DFT results

Crystal; Space group; System; Theory; 50% quantile of the κ_L-weighted phonon frequency distribution [cm^-1]; 90% quantile of the κ_L-weighted phonon frequency distribution [cm^-1]
Ba₂IrNiO₆; Fm3̄m; at 300 K; r²SCAN+U; 72; 158
Ca₃PSb; Pnma; at 300 K; r²SCAN+rVV10; 80; 238
Cr₃Mg₂NiS₈; R3̄m; at 300 K; r²SCAN; 60; 173
CdHg₂MgSe₄; I4̄2m; at 300 K; r²SCAN+rVV10; 42; 80
NbO₄Tm; C2/c; at 300 K; r²SCAN; 68; 297
BiCaO₃; R3; at 600 K; r²SCAN; 42; 159
S₅Sm₂Zr; Pnma; at 600 K; r²SCAN; 46; 125
MgAgAs-type ErPtSb; -; at 300 K; r²SCAN; 56; 128